scandium zirconium iron silicide ScZrFe4Si4 in P4/mmm, #123; r2SCAN; volume 14.3 Å³/atom
InAl2PAs2 in I-4m2; PET-OMat-S+D3(BJ) (machine-learned potential); shear modulus (Hill average) 34.56 GPa; Young's modulus (Hill average) 89.16 GPa; elastic constant C11 126.3 GPa; elastic constant C12 32.53 GPa; elastic constant C13 55.21 GPa; elastic constant C33 98.07 GPa